compound, symmetry, system, theory, Seebeck coefficient with 10¹⁹ holes per cm³ at 300 K by AMSET [μV/K]
InGa4AlN6, Pmm2, "temperature: 300, bands: hse06, carriers: holes, doping: 19", "AMSET (r²SCAN's bands fitted to HSE06's, with spin-orbit coupling)", 322